First-principles data

Task: estimate the r²SCAN result for La2Ag2As3 (C2/m).
Answer: dNN(As–As) 2.47 Å, distance between the nearest silver and arsenic atoms 2.64 Å and distance between the nearest lanthanum and arsenic atoms 2.98 Å

Task: estimate the r²SCAN result for Ce8Gd2O19 (P-4m2).
Answer: distance between the nearest gadolinium and oxygen atoms 2.18 Å and distance between the nearest cerium and oxygen atoms 2.28 Å

Task: estimate the r²SCAN result for Ra2YbB6O12 (R-3).
Answer: distance between the nearest boron and oxygen atoms 1.32 Å, distance between the nearest ytterbium and oxygen atoms 2.37 Å and distance between the nearest radium and oxygen atoms 2.88 Å

Task: estimate the r2SCAN+rVV10 result for Pb2GeI6 (R-3m).
Answer: distance between the nearest germanium and iodine atoms 3.05 Å and distance between the nearest lead and iodine atoms 3.22 Å